Simulation summary

PBEsol predicts that LuY₂FeCo₈ (space group R3m) (remark: another spin order may be lower) has a magnetic moment per formula unit of 10.80 μB.

revPBE predicts that CuAu-type NiPt has a net magnetic moment of 1.01 μB per formula unit.

r²SCAN gives CaMnBi2 (space group P4/nmm) (remark: not the ground state) a total magnetic moment of 4.37 μB/formula unit.

r²SCANh predicts that tetragonal BaTiO₃ has a net moment of 0.00 μB per formula unit.

r²SCAN gives Ni₃CrSe₂S₂ (space group Cmm2) a magnetic moment per formula unit of 1.8 μB.

r²SCAN predicts that Cu₃FeO₄ (space group P2₁/m) has a net moment of 0.00 μB per formula unit.

r²SCAN+rVV10 gives Hf3O (space group R-3c) a magnetic moment of 0.00 μB per formula unit.

HSE06 gives ilmenite-type MnGeO₃ (space group R3̄) a magnetic moment of 0.00 μB per formula unit.

r²SCAN+rVV10 gives Ca₃Al₂As₄ (space group C2/c) a net moment of 0.00 μB per formula unit.

r²SCAN predicts that SiPO₃N (space group R3) has a total magnetic moment per formula unit of 0.00 μB.

r²SCAN gives Ge₂(CN₂)N₂ (space group Pc) a net moment of 0.00 μB/formula unit.

r²SCAN predicts that Ca₂Cu₂ZnGe₃ (space group Amm2) has a net magnetic moment per formula unit of 0.00 μB.

rev-vdW-DF2 gives BiAuS2 (space group C2/m) a net magnetic moment of 0.00 μB/formula unit.

r²SCAN+rVV10 predicts that Bi₄Fe₂O₉ (space group R3) has a magnetic moment of 0.00 μB per formula unit.

PW91 gives B2 CoFe (space group Pm-3m) a total magnetic moment of 4.44 μB/formula unit.

r²SCAN gives Nb₄Co₅Ir₃ (space group P2/m) (remark: another spin order may be lower) a net magnetic moment per formula unit of 8.46 μB.

PBE predicts that Zr₄Fe₂In₅ (space group P2/m) has a magnetic moment of 0.00 μB/formula unit.

r²SCAN predicts that Ga₂Si₂O₇ (space group C2/m) has a net magnetic moment per formula unit of 0.00 μB.

r²SCAN+rVV10 predicts that MnRh₂In (space group R3̄m) has a total magnetic moment of 0.00 μB/formula unit.

r²SCAN+U predicts that Sr₂NiRhO₆ (space group I4/m) has a net magnetic moment of 0.00 μB/formula unit.

r²SCAN predicts that NdZn₅ (space group P6/mmm) (remark: 4f moments left out) has a net moment of 0.00 μB/formula unit.

r²SCAN predicts that Ba7TiN6 (space group Pbcn) has a total spin moment of 0.00 μB/formula unit.

r²SCAN+rVV10 predicts that GeSiS3 (space group P21/c) has a magnetic moment per formula unit of 0.00 μB.

r²SCAN predicts that Ti₃Sn₇O₂₀ (space group Cmmm) has a magnetic moment of 0.00 μB/formula unit.